Computed values

| compound | symmetry | method | unit-cell volume (4 atoms) [Å³] |
|---|---|---|---|
| LiI | P6_3/mmc | r2SCAN+D3(BJ) | 105.6 |